Calculated properties

* monoclinic ordered Hf0.5Ti0.5Si0.5Ge0.5 [Pm]: MACE-MPA-0 (machine-learned potential) volume of the conventional unit cell (8 atoms) 132.7 Å³
* cubic SnPtHf [F-43m]: BLYP volume of the unit cell 272.0 Å³, number of formula units Z 4
* tetragonal NiUP2 [P4/nmm]: PET-OMat-S (machine-learned potential) cell volume V 126.5 Å³, number of formula units Z 2
* Ca3ScAlSb4 [R3c]: r2SCAN unit cell volume (hexagonal axes, 216 atoms) 6357 Å³, volume per atom 29.43 Å³
* Heusler TiCo2Ge: r2SCAN unit cell volume 195.4 Å³, number of formula units Z 4
* tetragonal TaLuN2F2 [P-4m2]: PET-MAD-S 1.6 (machine-learned potential) unit cell volume (6 atoms) 71.24 Å³, volume per atom 11.87 Å³
* hexagonal ordered W0.25Mo0.75S2 [P-6m2]: rev-vdW-DF2 volume of the conventional unit cell 214.8 Å³, number of atoms in the cell 12, volume per atom 17.90 Å³
* Mg4ZnCdO6 [C2/m]: PBEsol unit cell volume (24 atoms) 241.2 Å³